{"formula": "Sn1 Y2 Zn3", "sg": "Fmmm, #69", "xc": "DFT-r2SCAN", "electrons per atom (filled shells, Y 4d)": 2.5, "band centre from the Fermi level (filled shells, Y 4d) [eV]": -2.03, "electrons per atom (filled shells, Zn 3d)": 9.9, "band centre from the Fermi level (filled shells, Zn 3d) [eV]": -7.46, "electrons per atom (filled shells, Sn 5s)": 1.4, "band centre from the Fermi level (filled shells, Sn 5s) [eV]": -8.00}
{"formula": "Au1 Mn1 Ni2", "sg": "P4/mmm, #123", "xc": "DFT-r2SCAN", "states at Fermi level with spin-orbit coupling [per eV per atom]": 0.67}
{"formula": "Bi1 C1 Ca1 F1 O4", "sg": "Pcca, #54", "case": "conduction-band electrons", "xc": "r2SCAN + spin-orbit coupling", "highest power factor over relaxation time (300 K) [×10¹⁰ W/(m K² s)]": 4.1, "highest power factor over relaxation time (600 K) [×10¹⁰ W/(m K² s)]": 11, "highest power factor over relaxation time (900 K) [×10¹⁰ W/(m K² s)]": 18}
{"formula": "Pd1 Rh2 Zn3", "sg": "P4/mmm, #123", "xc": "DFT-r2SCAN", "volume [Å³/atom]": 13.5}